Compound & Space group & Functional & Result \\
\hline
hexagonal HfSiC2 & P63mc, No. 186 & DFT (PBEsol) & unit cell volume (Z = 2) 103.8 Å³ \\
Na2Mn(CO3)2 & R-3m & r2SCAN+U & unit cell volume (hexagonal axes, 33 atoms) 370.3 Å³ \\